compound	space group	case	theory	remark	result
B20 FeGe	P213	-	DFT-r2SCAN	-	bare conduction-electron plasma energy Ep 1.53 eV; lowest plasmon excitation energy 19.66 eV; solar absorptance at zero transmittance 48 %; light transmittance τv of a 10 nm layer 21 %; mean interband ε″ (800–2500 nm) 30
Be4RbAs3	P4/mmm	-	PET-MAD-S 1.6 (machine-learned potential)	-	bulk modulus B0 51 GPa
(001) Al2SeO6 surface	Pnnm	terminated by a half layer of SeO2, with 2 O beneath, from the bulk band edges	DFT-r2SCAN	-	E_vac − E_CBM 4.99 eV
Sc2CaBaF10	I4/mmm	-	r2SCAN shifted to the HSE06 gap	-	refractive index at 589 nm (E ⊥ c) 1.57; refractive index for 589 nm light polarised parallel to the c-axis 1.59
Fm-3m CaF2(110) on F-43m TmNiSb(110)	-	-	r2SCAN+rVV10 with HSE06 band edges	4f levels left out	VBM of the film relative to the substrate -7.58 eV; CBM of the film relative to the substrate 1.53 eV
Ba(ClO4)2·3H2O	P63/m	free holes	r2SCAN+SOC	The holes are so heavy that they may hop rather than move in bands, which the calculation assumes	Seebeck coefficient at 600 K and a carrier concentration of 1e+18 cm⁻³ 827 μV/K; Seebeck coefficient at 600 K and a carrier concentration of 1e+19 cm⁻³ 629 μV/K; Seebeck coefficient at 600 K and a carrier concentration of 1e+20 cm⁻³ 430 μV/K; Seebeck coefficient at 600 K and a carrier concentration of 1e+21 cm⁻³ 231 μV/K
SnIn2Rh2	P-3m1	-	SevenNet-l3i5 (machine-learned potential)	-	wavenumber of the lowest-lying optical phonon at the Brillouin zone centre (negative if imaginary) 84.62 cm^-1
WCa2O5	Pnma	-	DFT-r2SCAN	has imaginary modes	most imaginary phonon frequency -145 cm^-1; maximum phonon frequency 904 cm^-1; highest zone-center longitudinal optical phonon frequency 904 cm^-1
Ir3Mo	P63/mmc	-	DFT-r2SCAN	-	formation energy from the elements -0.36 eV per atom
Pt5NbMg4	P4/mmm	-	DFT-r2SCAN	-	DOS at EF 0.34 per eV per atom
TaRuGe	P-6m2	-	DFT-PBEsol	-	theoretical bandgap energy 0.00 eV
Tl3BiCl6	P42/m	-	r2SCAN+rVV10	-	electric field gradient (EFG) Vzz at bismuth nuclei -2.89 ×10²¹ V/m²; electric field gradient asymmetry η at the bismuth nucleus 0.85; magnitude of CQ(Bi) 29.5 MHz; highest ν_NQR(Bi) 4.62 MHz
NaTiO5As	P21/c	-	r2SCAN+rVV10	-	shear modulus 51 GPa; Young's modulus of elasticity 130 GPa
AlCo3Y2Ge4	P-4m2	Ga on the Al site, site fraction 1/4	SevenNet-l3i5 (machine-learned potential)	-	ΔE_sub 0.35 eV
Al5Pd2Hf	I4/mmm	-	DFT-r2SCAN	-	−ΔE for reaction with Mg(s) 0.13 eV per Mg atom; first-stage gravimetric Mg uptake capacity 11.5 %
Er2PrCs3Te6	C2/m	-	r2SCAN+rVV10	-	formation energy from the elements -1.65 eV per atom
Pd3PtNb2	Pmm2	-	DFT-HSE06	-	N(E) within ~0.2 eV of EF 0.462 states/eV per atom
C16H12N6O6	P21/c	-	r2SCAN+rVV10	-	average Bader charge of C 0.66 e; average Bader charge of H 0.39 e; average Bader charge of O -1.22 e; average Bader charge of N -1.32 e
Ti3AgTe6	P-31m	-	DFT-r2SCAN	-	formation energy from the elements -0.71 eV per atom
FeIr6Cu	P4/mmm	-1.2% uniaxial strain along [110]	DFT-PBEsol	-	theoretical bandgap energy 0.00 eV
CoFeB2	Pmc21	-	DFT-r2SCAN	the magnetic order is undecided	largest atomic magnetic moment 1.76 μB; Js 0.00 T; spin polarization ratio at the Fermi energy (absolute value) 0.00 %; energy by which FM order is favored over the best competing order -3 meV per magnetic atom
C15H17FN2O5	P21	-	r2SCAN+rVV10	-	theoretical bandgap energy 2.36 eV
PdO2	R-3m	-	HSE06+D3	-	wavenumber of the lowest-lying optical phonon at the Brillouin zone centre (negative if imaginary) 543.7 cm^-1
NiV2O6	P-1	-	DFT-r2SCAN	-	formation energy from the elements -2.24 eV per atom
Zn2Au4Ca	I4/mmm	-	DFT-r2SCAN	-	DOS at EF 0.29 per eV per atom
Al3Se2S	C2/m	atomic ordering with C2/m symmetry	DFT (LDA)	doubtful: it includes the strain energy of another functional's geometry	relative energy vs. Immm ordering 0.621 meV atom⁻¹
InCuSeS	Cc	-	r2SCAN+SOC	The undoped crystal's own electrons and holes change the coefficient by 10 μV/K or more up to 10¹⁸ per cm³ at 300 K, up to 10¹⁹ at 600 K and up to 10²⁰ at 900 K, and the second set's often at heavier doping and lower temperature too. Those values, of which some even have their sign reversed, hang on the gap, and on giving electrons and holes the same relaxation time. r2SCAN usually makes a gap too narrow. HSE06 gives these bands a gap of 1.00 eV	electrical conductivity per relaxation time σ/τ of the undoped material in its most conductive direction at 300 K 0.017 ×10¹⁸ per Ω m s; electrical conductivity per relaxation time σ/τ of the undoped material in its most conductive direction at 600 K 0.44 ×10¹⁸ per Ω m s; electrical conductivity per relaxation time σ/τ of the undoped material in its most conductive direction at 900 K 1.5 ×10¹⁸ per Ω m s; relaxation-time-normalized conductivity at 300 K (undoped, second-highest principal value) 0.016 ×10¹⁸ per Ω m s; relaxation-time-normalized conductivity at 600 K (undoped, second-highest principal value) 0.42 ×10¹⁸ per Ω m s; relaxation-time-normalized conductivity at 900 K (undoped, second-highest principal value) 1.5 ×10¹⁸ per Ω m s
amorphous Ta0.53Si0.21Al0.13Ti0.13O2.2	-	-	r2SCAN+rVV10	a learned potential made the glass	density 5.63 g/cm3
B2 TlCl(110)/tetragonal CuInS2(110) junction	-	-	r2SCAN+rVV10 with HSE06 band edges	-	VBM of the film relative to the substrate -1.26 eV; CBM of the film relative to the substrate -0.182 eV
Ir2CrNb	P4/mmm	-	r2SCAN+SOC	-	MAE per unit volume 9.84 MJ/m³; MAE 3.6 meV per magnetic atom
(0001) AgInC2O6 surface	R-3	-	r2SCAN+rVV10	-	surface ionisation energy 5.36 eV
Sc5S2	C2/c	-	DFT-r2SCAN	-	formation energy from the elements -1.12 eV per atom